Simulation summary

A nanosheet of BiSbSeTe2 (180°-twisted bilayer, Te-on-Sb stacking) was studied in r2SCAN+D3(BJ), where its adhesion energy between the two layers equals 0.307 J/m^2.

Ca2Pd3Sb (No. 166) was studied in PBEsol, where its ρ(300 K) equals 15.0 micro-ohm cm.

K3Sc3Zr2O10 (No. 40) was studied in r2SCAN+rVV10, where its shear modulus equals 40 GPa and its tensile modulus equals 103 GPa.

Within r2SCAN, orthorhombic silver indium disulfide is found to have a net magnetization of 0.00 Bohr magnetons per atom.

Within r2SCAN, Nb2C (P-3m1) is found to have a mean atomic volume of 14.1 Å^3/atom.

Within WC, TiWRhCu (No. 99) is found to have an average DOS within approximately ±0.2 eV of the Fermi level of 0.756 states/eV per atom and a Fermi velocity averaged over the Fermi surface of 2.673 10⁵ m/s.

Within r2SCAN+U, BaMnIrO6 (No. 46) is found to have a highest magnetic moment on any atom of 2.57 μB, a μ0M of 0.03 T, a Fermi-level spin polarization magnitude of 35 % and an energy of the lowest non-ferromagnetic order relative to the ferromagnetic state of -35 meV per magnetic atom.

LaNbO4 (lanthanum orthoniobate) (No. 65) was studied in mBJ, where its hole eff. mass (directional harmonic avg.) equals 1.496 m_e.